First-principles data

FeCo3Si8 [Pm-3m] by r2SCAN → redness a* less yellowness b* 17